Calculated properties

- AsCrTe in Pmn2<sub>1</sub>: r2SCAN+rVV10 unit cell volume (6 atoms) 131.8 Å³
- YRhH6 in R-3m: SevenNet-0 (machine-learned potential) unit cell volume (hexagonal axes) 212.5 Å³, number of atoms in the cell 24, volume per atom 8.855 Å³
- MoNbV<sub>2</sub> in P4/mmm: GGA-PBEsol unit cell volume (Z = 1) 58.44 Å³
- C<sub>2</sub>Cr<sub>2</sub>V in Cmcm: GGA-PBEsol unit cell volume (Z = 4) 179.0 Å³
- CdO<sub>6</sub>OsSr<sub>2</sub> in Fm-3m: MACE-MPA-0 (machine-learned potential) unit cell volume (40 atoms) 575.3 Å³
- CuS<sub>4</sub>Y<sub>5</sub> in C2/m: r²SCAN unit cell volume 432.4 Å³, number of atoms in the cell 20, volume per atom 21.62 Å³
- Gd<sub>2</sub>Ni<sub>2</sub>O<sub>5</sub> in Pna2<sub>1</sub>: r2SCAN+U unit cell volume 478.4 Å³, number of atoms in the cell 36
- Ca2AgSb in P4/mmm: r2SCAN+rVV10 unit cell volume 104.4 Å³, number of formula units Z 1, volume per atom 26.11 Å³